DFT results

At the r2SCAN+rVV10 and r2SCAN level, InSmBa3S6 (space group R-3c, rhombohedral) shows a mean polar LO phonon energy of 33 meV.
At the r2SCAN+rVV10 and r2SCAN level, selenium disulfide (SeS2) (space group C2, monoclinic) shows a mean polar LO phonon energy of 22 meV.
According to r2SCAN+rVV10 and r2SCAN, CuDyBaTe3 (space group Cmcm, orthorhombic) has a mean polar LO phonon energy of 17 meV.
According to r²SCAN, AlSiP (space group R3m, rhombohedral) has a mean polar LO phonon energy of 58 meV.
According to r2SCAN+rVV10 and r2SCAN, AuCl (space group I41/amd) has a mean polar LO phonon energy of 21 meV.